Computed values

crystal  symmetry  system  functional  remark  result
SrPb4Bi5Cu5O10Se5  P4/n  -  HSE06  -  calculated bandgap 0.89 eV
Sr6Au5As  Immm  -  r2SCAN  -  occupation n_5d per Au atom 9.9; occupied Au 5d band center relative to the Fermi level -4.58 eV; occupation n_4s per As atom 1.8; occupied As 4s band center relative to the Fermi level -10.27 eV; occupation n_4p per As atom 4.8; occupied As 4p band center relative to the Fermi level -2.02 eV
Ti2V4Si3C3  C2/c  -  r2SCAN  -  plasma frequency 3.20 eV; r.m.s. Fermi speed 2.93 ×10⁵ m/s; product of resistivity and mean free path 16.1 ×10⁻¹⁶ Ω m²; plasma frequency along the direction where it is lowest 1.78 eV; maximum plasma frequency 3.80 eV; best-axis ρλ 12.3 ×10⁻¹⁶ Ω m²
KLiIBr  P3m1  -  r2SCAN+rVV10  -  calculated minimum direct band gap 4.88 eV; calculated Eg (with SOC) 4.64 eV
ErHCl  R-3m  -  r2SCAN+rVV10  -  CIELAB lightness L* 62; a* coordinate in CIELAB color space -5; CIE b* 4; CIE 1976 a,b chroma 7
melt-quenched amorphous Te-Sb-Se (15 at.% Sb and 10 at.% Se, balance Te)  -  -  r2SCAN with HSE06's shift  a learned potential made the glass  index of refraction at 1550 nm 4.870
Si0.15625Ge0.84375/Si0.1875Ge0.8125 on Si(001)  -  -  HSE06 with spin–orbit coupling  -  conduction band offset of Si0.1875Ge0.8125 with respect to Si0.15625Ge0.84375 -0.0156 eV; valence band offset of Si0.15625Ge0.84375 with respect to Si0.1875Ge0.8125 0.0343 eV; calculated Eg(Si0.15625Ge0.84375) 0.552 eV; calculated Eg(Si0.1875Ge0.8125) 0.571 eV
Au(111) on ZrSiO4(101) (zircon structure)  -  -  r2SCAN+rVV10 with HSE06 band edges  -  ΦBn 3.74 eV
RhIn4  P4/mmm  -  r2SCAN  -  calculated bandgap 0.00 eV
Ca2Bi2O2Se3  C2/m  -  r2SCAN shifted to the HSE06 gap  -  refractive index at 589 nm at 8° to the c axis 2.59; real part of the refractive index for E ∥ b at 589 nm 4.60; n (λ = 589 nm, E nearly ⊥ bc) 4.68
h-BN  P63/mmc  Mg on B's site next to a vacancy of B  r2SCAN  Mg_B–v_B(+1) can rearrange into a lower defect; Mg_B–v_B can rearrange into a lower defect; v_B can rearrange into a lower defect  complex binding energy ((Mg_B–V_B)⁺¹ formed from Mg_B⁺¹ + V_B⁰, positive if bound) 2.93 eV
LaPd2Cd  R-3m  -  PBEsol  -  elastic tensor component C13 54.91 GPa; elastic tensor component C33 100.5 GPa; elastic tensor component C44 26.20 GPa; ħω_p (directional average) 4.771 eV; bare in-plane plasma frequency ωp,ab 5.391 eV; bare c-axis plasma frequency ωp,c 3.186 eV
C6H2NF5  Cc  -  r2SCAN+rVV10  -  average partial charge on carbon by Bader partitioning 0.61 e; average partial charge on hydrogen by Bader partitioning 0.45 e; average partial charge on nitrogen by Bader partitioning -1.20 e; average partial charge on fluorine by Bader partitioning -0.67 e
RbVOF3  Pbam  -  r2SCAN+U and HSE06  -  ε(0) 6.2
La2CoZnIn  P4/mmm  -  r2SCAN  -  ΔHf -0.26 eV per atom
NaCdAs  Pnma  -  r2SCAN with spin–orbit coupling  The undoped crystal's own electrons and holes change the coefficient by 10 μV/K or more up to 10¹⁹ per cm³ at 300 K, up to 10¹⁹ at 600 K and up to 10²⁰ at 900 K, and the second set's often at heavier doping and lower temperature too. Those values, of which some even have their sign reversed, hang on the gap, and on giving electrons and holes the same relaxation time. r2SCAN can close a real gap. HSE06 gives these bands a gap of 0.14 eV  thermopower S (undoped, T = 900 K) -83 μV K⁻¹
PuP5  P21/m  -  r2SCAN  -  hole mass 8° off the a-axis 0.90 m0; mh* (∥ b) 2.2 m0; hole eff. mass (8° from ab-plane normal) 2.7 m0
AgCoAsO4  I-4  -  r2SCAN+U  -  compression modulus 66 GPa
HfMn6Ga6  Imm2  -  r2SCAN  -  modulus of elasticity in shear 68.9 GPa; tensile modulus 166 GPa; Poisson's ratio (μ) 0.20; density 7.90 g/cm³; bulk modulus 91.8 GPa; elastic anisotropy (universal index) 0.14
Y7Au2S2  Imm2  -  r2SCAN  -  shortest Y–S distance 2.85 Å; shortest Y–Au distance 2.88 Å
rhombohedral Ba3Nb2O8(0001) covered by rhombohedral SmSI(0001)  -  -  r2SCAN+rVV10  -  work of interfacial separation 0.207 J m⁻²; shortest distance across the interface 3.58 Å; interface dipole 0.342 eV
BiCdO3  R3  -  HSE06  -  calculated bandgap 1.78 eV
GaSn2Sb  I-42d  -  r2SCAN+rVV10  -  DOS at the Fermi level 0.007 per eV per atom
Li3MnCr2S6  C2/m  -  HSE06  -  calculated bandgap 0.78 eV